Computed values

Crystal, Space group, Theory, Result
tetragonal Ir-Al compound Ir4Al, "I4/m, tetragonal", r2SCAN+SOC, cell volume V 141.0 Å³; number of atoms in the cell 10
rhombohedral CoMnScSbO6, "R3, rhombohedral", r²SCAN, unit cell volume (hexagonal axes) 338.4 Å³; number of formula units Z 3